| Compound | Symmetry | Functional | Result |
|---|---|---|---|
| ordered Cs0.5Rb0.5HI2 | I422 | LAK | unit cell volume (16 atoms) 642.9 Å³; volume per atom 40.18 Å³ |
| RbTe2Se | R3m | r²SCAN+rVV10 | unit cell volume (hexagonal axes) 422.2 Å³; number of atoms in the cell 12; volume per atom 35.18 Å³ |
| FeCo2Si | Fm-3m | PBE | unit cell volume (16 atoms) 178.1 Å³ |
| HgRbBr3 | P4/mmm | r²SCAN+rVV10 | unit cell volume (Z = 1) 158.9 Å³ |